Computed values

Task: estimate the PET-MAD-S 1.6 (machine-learned potential) result for a neutral vacancy on the yttrium sublattice in Y2Au2In (P4/mbm) (30-atom supercell, elemental reference states).
Answer: formation energy 3.32 eV

Q: What does PBEsol give for BeMgCd2Te4 (P-42m) ((001) in-plane biaxial strain of -1.6%)?
A: The energy relative to the unstrained cell is 2.494 meV/atom and the mean in-plane stress, positive in tension is -0.830 GPa.

Q: What does r²SCAN give for La2AgIn (Fm-3m)?
A: The mean spins with what they induce (La) is 0.16 μB.

Task: estimate the r²SCAN result for LaTcO4Cl (C2/m).
Answer: formation energy -2.34 eV per atom

Q: What does r²SCAN give for Y2NiGe (Amm2)?
A: The lowest optical phonon at the zone centre (negative if imaginary) is 111.9 cm⁻¹.

Task: estimate the r²SCAN result for AuAl5S8 (F-43m) (remark: signs depend on the cell's orientation).
Answer: piezoelectric strain coefficient (d14) -2.4 pC/N

Task: estimate the PET-OMAD-S (machine-learned potential) result for a (001)-oriented surface of Ta3WRu2 (Imma) (slab thickness = 20.1 Å).
Answer: surface energy 2.97 J/m²

Q: What does r2SCAN+rVV10 give for La5IrIn2 (Pbam)?
A: The net magnetic moment is 0.00 μB per atom.

Q: What does r²SCAN give for ScMgZrTi (P4mm)?
A: The field gradient Vzz (Ti) is -0.01 ×10²¹ V/m².

Task: estimate the PBEsol result for a (100)-oriented surface of Mg2ZrRh (I4/mmm) (slab thickness = 8.6 Å).
Answer: surface energy 1.31 J/m²

Task: estimate the PBEsol result for a lead-for-silver substitution (8-fold site) in Rb2Ag4S3 (C2/m) (dopant: Pb, 12.5%) (remark: doubtful).
Answer: net spin moment of the cell 0.183 μB and largest spin moment on one atom 0.026 μB

Task: estimate the r²SCAN result for ZnAsInS4 (Imma).
Answer: calculated band gap 1.27 eV

Q: What does r²SCAN give for ScMgZn2 (Fm-3m)?
A: The bulk modulus is 73 GPa.

Q: What does r2SCAN+rVV10 with HSE06 band edges give for a hexagonal BN(0001)/MgBe2N2(0001) heterostructure?
A: The valence offset (film less substrate) is -1.86 eV and the conduction offset (film less substrate) is -1.77 eV.

Q: What does HSE06 give for nickel(II) selenate (NiSeO4) (C2/c)?
A: The sizes of the largest moments within atomic spheres (Ni) is 1.71 μB.

Q: What does r2SCAN with HSE06 band edges give for a palladium-for-lanthanum substitution in hexagonal lanthanum sesquioxide (growth conditions giving the lowest defect formation energy) (remark: further charges may be stable)?
A: The formation energy with Fermi level in mid gap is 0.97 eV.